## V (cubic, Im-3m, 2 atoms per cell)
Measured results
conventional cell volume: 28.09 Å³, or 14.05 Å³ per atom

## Mg17Sr2 (hexagonal, P63/mmc, 38 atoms per cell)
Measured results
conventional cell volume: 983.4 Å³, or 25.88 Å³ per atom

## ZnS (wurtzite, P63mc, 4 atoms per cell, 300 K)
Measured results
conventional cell volume: 79.19 Å³, or 19.80 Å³ per atom

## Y2O3 (cubic, Ia-3, Z = 16)
Measured results
conventional cell volume: 1192 Å³, or 14.90 Å³ per atom